According to MACE-MPA-0 (a learned potential that was trained on PBE), at its own relaxed structure and not DFT's, B2 CoZr in Pm-3m, No. 221 has a unit-cell volume (Z = 1) of 32.56 Å³ and a volume per atom of 16.28 Å³.

According to r²SCAN, the beryllium zinc cadmium sulfide BeZnCd4S6 in Cm, No. 8 has a unit cell volume of 530.7 Å³ and a number of atoms in the cell of 24.